Simulation summary

Within GGA-PBE, tetragonal Pb2SrBaO6 (P4/mmm) is found to have a unit cell volume of 160.9 Å³ and a number of formula units Z of 1. tetragonal Al3La4 (I4/mmm) was studied in r²SCAN, where its unit cell volume (14 atoms) equals 411.7 Å³. K3NbTeS3 (Pm) was studied in r2SCAN+rVV10, where its unit cell volume equals 1000 Å³ and its number of formula units Z equals 4. Within r²SCAN, orthorhombic SnB5O7F3 (Cmc21) is found to have a unit cell volume of 700.2 Å³ and a number of atoms in the cell of 64. tetragonal InW8V (P4/nmm) was studied in r²SCAN, where its unit cell volume (40 atoms) equals 663.2 Å³ and its volume per atom equals 16.58 Å³. monoclinic ordered Sc0.75Ga0.25N (C2/c) was studied in GGA-PBEsol, where its unit cell volume (32 atoms) equals 344.3 Å³. Within MACE-MPA-0 (machine-learned potential), monoclinic ordered Al0.5In1.5O3 (Cm) is found to have a unit cell volume (20 atoms) of 250.5 Å³. orthorhombic CdCs2Te2 (Pbam) was studied in r2SCAN+rVV10, where its unit cell volume (10 atoms) equals 476.5 Å³. Within Tersoff (force field), zinc-blende Si0.5Ge0.5 (F-43m) is found to have a unit cell volume of 170.2 Å³, a number of atoms in the cell of 8 and a volume per atom of 21.27 Å³. tetragonal Sn2HgMgP4 (I-4) was studied in r²SCAN, where its unit cell volume equals 403.4 Å³, its number of atoms in the cell equals 16 and its volume per atom equals 25.21 Å³. monoclinic NiRh4Ru (Pm) was studied in MACE-MPA-0 (machine-learned potential), where its unit cell volume equals 81.45 Å³, its number of atoms in the cell equals 6 and its volume per atom equals 13.57 Å³. rhombohedral Ge3Te2O12 (R-3) was studied in r²SCAN, where its unit cell volume (hexagonal axes) equals 1431 Å³ and its number of formula units Z equals 6. rhombohedral ordered Sn0.25Ge0.75 (R-3m) was studied in LDA, where its unit cell volume (hexagonal axes, 24 atoms) equals 589.1 Å³. BaFeTeO6 (P312) was studied in GGA-PBEsol (remark: doubtful), where its unit cell volume equals 128.9 Å³ and its number of atoms in the cell equals 9. Li6Zr6HCl18 (P1) was studied in r²SCAN, where its unit cell volume equals 658.1 Å³ and its number of atoms in the cell equals 31. Within LDA, trigonal AlGa2N3 (P3m1) is found to have a unit cell volume (6 atoms) of 64.96 Å³.